Simulation summary

Compound  Space group  Method  Result
ScAg2In  Fm-3m  GGA-PBEsol  cell volume (16 atoms) 297.7 Å³
In₄NSb₃  P3m1  HSEsol  volume of the unit cell 230.8 Å³; number of formula units Z 1
AgLaO₂  R3̄m  PET-OMat-S (machine-learned potential)  volume of the conventional unit cell (hexagonal axes) 236.3 Å³; number of formula units Z 3; volume per atom 19.69 Å³
C15 ZrCo2  Fd-3m  r²SCAN  unit-cell volume 320.0 Å³; number of formula units Z 8; volume per atom 13.33 Å³
ZrV₂WN₂  Pmma  PET-MAD-S 1.6 (machine-learned potential)  cell volume (Z = 2) 142.2 Å³
β-CoAl  -  MACE-MPA-0 (machine-learned potential)  cell volume (2 atoms) 23.16 Å³
ZnAl₂O₄  Cmcm  rigid-ion Morse (force field)  unit cell volume (28 atoms) 235.6 Å³; volume per atom 8.416 Å³
HfTi₂Ag₂NiAl₃  Amm2  HSE  unit cell volume (18 atoms) 292.8 Å³; volume per atom 16.26 Å³
Na₂TaNbO₆  P4/mmm  MACE-MPA-0+D3(BJ) (machine-learned potential)  cell volume 125.7 Å³; number of formula units Z 1; volume per atom 12.57 Å³
ZnSn3O4  P4mm  LDA  volume of the conventional unit cell (8 atoms) 130.6 Å³
CuInGe₂O₆  R3  GGA-PBEsol  cell volume V (hexagonal axes) 305.7 Å³; number of formula units Z 3
MgCdHgTe₃  Imm2  GGA-PBEsol  cell volume (Z = 2) 408.9 Å³